DFT results

Compound; Symmetry; Theory; Remark; Result
tetragonal Pt5CdP; P4/mmm, no. 123; DFT-r2SCAN; -; "volume of the conventional unit cell 109.9 Å³; number of formula units Z 1"
hexagonal InGaS2; P-6m2, no. 187; PBE+D3; -; "volume of the conventional unit cell 194.1 Å³; number of formula units Z 2"
trigonal Pb3SnGe2P6; P31m, no. 157; r2SCAN+D3(BJ); -; "volume of the conventional unit cell (Z = 1) 338.4 Å³; volume per atom 28.20 Å³"
MgK2ZnF6; Fm-3m; GAM; -; volume of the conventional unit cell (40 atoms) 547.6 Å³
Pb3Si2GeCl18; R32; PBE+D3(BJ); -; "volume of the conventional unit cell (hexagonal axes) 2149 Å³; number of atoms in the cell 72"
NaSrVF6; P212121; r2SCAN+U; -; "volume of the conventional unit cell (Z = 4) 518.8 Å³; volume per atom 14.41 Å³"
trigonal Ba2SrO2; P-3m1, no. 164; DFT-r2SCAN; -; volume of the conventional unit cell (5 atoms) 129.8 Å³
cubic Cr3PdN; Pm-3m, no. 221; DFT-PBE; doubtful; "volume of the conventional unit cell 56.40 Å³; number of formula units Z 1"
trigonal AgBiS2; P3m1, no. 156; r2SCAN+D4; -; "volume of the conventional unit cell 97.28 Å³; number of atoms in the cell 4"
orthorhombic Mn2PtPd; Pmmm, no. 47; PET-OMat-S (machine-learned potential); not the ground state; volume of the conventional unit cell (4 atoms) 60.41 Å³
hexagonal Tl3TaO4; P6_3, no. 173; r2SCAN+rVV10; -; volume of the conventional unit cell (Z = 2) 326.2 Å³
hexagonal Li10AgN3; P-6m2, no. 187; r2SCAN+rVV10; -; "volume of the conventional unit cell 177.7 Å³; number of atoms in the cell 14; volume per atom 12.69 Å³"